Ca2MgS3 (space group Pnma) was studied in r²SCAN, where its total moment μ_tot equals 0.00 μB per formula unit.

monoclinic Cs3FeS3 (space group C2/m) was studied in r2SCAN+rVV10, where its total moment μ_tot equals 0.00 μB per formula unit.

tetragonal PrMnGe (space group P4/nmm) was studied in r²SCAN (remark: 4f moments left out), where its total moment μ_tot equals 0.00 μB per formula unit.

HfZrMoSe6 (space group R3) was studied in r2SCAN+D3(BJ) (remark: another spin order may be lower), where its total moment μ_tot equals 2.01 μB per formula unit.